Simulation summary

HfGa2 on Si(001) by r²SCAN with HSE06 band edges (remark: this method failed its lab check) => electron injection barrier 0.21 eV, hole injection barrier 0.91 eV
Cs₃Re₂OCl₁₀ (I4/mmm, #139) by r²SCAN+rVV10 => B/G 2.10, longitudinal wave speed cL 2.72 km/s, S-wave velocity VS 1.47 km/s, vm 1.64 km/s, Debye temperature 158 K, minimum phonon thermal conductivity 0.33 W/m-K
C₁₄H₁₆N₂S (P1̄, #2) by r²SCAN+rVV10 => C45 -0.8 GPa, C46 2.3 GPa, C56 -2.3 GPa
CaTiSiO₅(100) (P2₁/c) contacted by Ti(101̄0) (P6₃/mmc) by r²SCAN+rVV10 with HSE06 band edges (remark: this method failed a lab check: a barrier's change between two metals on one substrate) => electron injection barrier 0.33 eV, hole injection barrier 4.41 eV
V₂B₃(010) (Cmcm) on top of LaYO₃(100) (Pnma) by r²SCAN+rVV10 (remark: this method failed a lab check: work of separation) => work of separation per unit area 2.06 J/m^2
Mg₂PdPt₅ (Pbam, #55) by r2SCAN => free-carrier plasma energy without interband screening 5.30 eV, lowest principal unscreened plasma frequency 5.05 eV, first (lowest) plasmon energy 19.92 eV, negative of the ratio of the real to the imaginary part of the permittivity at 633 nm 0.38, solar absorptance of an opaque sample 30 %, visible transmittance T_vis at a film thickness of 10 nm 18 %
a-Al₂O₃–largely disordered PbTa interface, with 4.5 O/nm² at the interface by r2SCAN (remark: a learned potential made the glass) => Φm of the separated electrode 4.326 eV
Ba3Bi2(PO4)4 (C2/c) by r²SCAN shifted to the HSE06 gap => energy at which direct absorption first reaches 1 per micrometre 5.60 eV, calculated offset of the absorption onset above the band gap 0.06 eV, energy at which direct absorption first reaches 10 per micrometre 5.77 eV, 589 nm absorption coefficient due to k-conserving transitions 0.00 per μm, photovoltaic efficiency limit of a 0.5 μm film from direct optical transitions 0.0 %
Sr2NiP (R3m) by r²SCAN+rVV10 => enthalpy of formation -0.75 eV per atom
Sr₃La₄O₉ (Cc, #9) by r2SCAN => highest LO frequency of the IR-active modes 542 cm^-1
TaOF₃ (Cmcm, #63), at 300 K by r²SCAN+rVV10 => frequency ω at which the normalized cumulative κL reaches 50% 80 cm^-1, frequency ω at which the normalized cumulative κL reaches 90% 280 cm^-1
Ba₂OTe(001) (P4/nmm) contacted by MgPd(100) (Pm3̄m) by r²SCAN+rVV10 with HSE06 band edges (remark: this method failed a lab check: a barrier's change between two metals on one substrate) => electron injection barrier 0.164 eV, hole injection barrier 2.25 eV
Mo₃Te₂S₄ (P3m1, #156) by r²SCAN+rVV10 => optical dielectric constant (real part, 633 nm) 17, imaginary dielectric function ε2(633 nm) 9.1
MgZnCdS₃ (P1, #1) by PBEsol => ε(0) 8.4
U₄Os₇Ge₆ (Im3̄m, #229) by r2SCAN => Os–Ge nearest-neighbor distance 2.59 angstrom, U–Os nearest-neighbor distance 2.95 angstrom
HfIr₂ (C2/m, #12) by r2SCAN => resistivity–mean free path product along the worst axis 19.7 ×10⁻¹⁶ Ω m²
Na2MgCl2Br2 (Cmmm) by r2SCAN => θD from the mean sound velocity 241.0 K
Sr₂YTaO₆ (P2₁/c, #14) by r2SCAN => bulk modulus K 150 GPa
W₅RhIr₆ (Immm, #71) by r2SCAN => ħω_p 4.19 eV, Fermi-surface rms average of vF 4.54 ×10⁵ m/s, λ × ρ0 13.8 ×10⁻¹⁶ Ω m², smallest principal plasma frequency 3.61 eV, highest plasma frequency ωp in any direction 5.10 eV, best-axis ρλ 9.45 ×10⁻¹⁶ Ω m²
TlRhF₆ (C2/m, #12) by r²SCAN+rVV10 => E above hull 72 meV/atom, atomization energy per atom 3.56 eV per atom, calculated density 6.59 g/cm³, formation energy with SOC -1.861 eV per atom
Sc₂Pt₃ (Fdd2, #43) by r2SCAN => ⟨ε2^inter⟩ (800–2500 nm) 36
Y₂Cu₂O₅ (C2/m, #12) by HSE06 => calculated lowest direct bandgap 3.46 eV
MgCd₂Te₃ (Imm2, #44) by DD-RSH-CAM with spin-orbit coupling => calculated VBM–CBM gap 2.33 eV
B₂O₃(011̄1) (trigonal boria structure)/Cu₃Au(111) interface by r²SCAN+rVV10 with HSE06 band edges => electron injection barrier 3.41 eV